Computed values

We ran HSE06 on CrSeBr (chromium selenide bromide) (space group P-3m1) and found that its theoretical energy band gap is 1.61 eV.